Q: What does DFT (r2SCAN) give for K$_{2}$Rh$_{2}$NpS$_{6}$ (space group C2/m, no. 12)?
A: The ΔE$_{f}$ is -1.24 eV/atom.

Q: What does DFT (r2SCAN) give for Ba$_{3}$GaN$_{3}$ (space group P6$_{3}$/m, no. 176)?
A: The ΔE$_{f}$ is -0.70 eV/atom.

Task: estimate the HSE06+D3(BJ) result for TiMo$_{2}$TaS$_{8}$ (space group P-6m2, no. 187) (remark: doubtful: it includes the strain energy of another functional's geometry).
Answer: ΔE$_{f}$ -1.16 eV/atom

Q: What does DFT (r2SCAN) give for Na4GeNb2TeO12 (space group C2)?
A: The ΔE$_{f}$ is -2.12 eV/atom.

Q: What does PET-OMat-S (machine-learned potential) give for RuRh$_{2}$Pt (space group I-4m2, no. 119)?
A: The ΔE$_{f}$ is 0.01 eV/atom.

Q: What does BLYP give for Rb$_{3}$Ti$_{3}$O(PO$_{4}$)$_{3}$(P$_{2}$O$_{7}$) (space group Pca2$_{1}$, no. 29)?
A: The ΔE$_{f}$ is -2.57 eV/atom.

Q: What does r²SCAN+U+rVV10 give for FrTiI$_{3}$ (space group C2/m, no. 12)?
A: The ΔE$_{f}$ is -1.34 eV/atom.

Q: What does PBEsol+D3 give for In$_{4}$Ga$_{2}$P$_{5}$As (space group P3m1, no. 156)?
A: The ΔE$_{f}$ is -0.22 eV/atom.

Q: What does DFT (r2SCAN) give for Sm16AsS15 (space group P4/mmm)?
A: The ΔE$_{f}$ is -2.28 eV/atom.

Task: estimate the r²SCAN+rVV10 result for In$_{23}$TcAs$_{7}$Te$_{24}$Se (space group Cm, no. 8).
Answer: ΔE$_{f}$ -0.36 eV/atom

Task: estimate the vdW-DF2 result for Mg$_{2}$GaSbN$_{4}$ (space group Pmc2$_{1}$, no. 26) (remark: doubtful: it includes the strain energy of another functional's geometry).
Answer: ΔE$_{f}$ -0.46 eV/atom

Q: What does DFT (r2SCAN) give for KNiMnS3 (space group P21/m)?
A: The ΔE$_{f}$ is -0.91 eV/atom.